r2SCAN+rVV10 run on In2USnTe4 (P2/m, no. 10) finished: In 5s partial density of states at the Fermi level per eV per In atom = 0.23, In 5p partial density of states at the Fermi level per eV per In atom = 0.054, U 6d partial density of states at the Fermi level per eV per U atom = 0.24, U 5f partial density of states at the Fermi level per eV per U atom = 1.51, Sn 5s partial density of states at the Fermi level per eV per Sn atom = 0.079, Sn 5p partial density of states at the Fermi level per eV per Sn atom = 0.096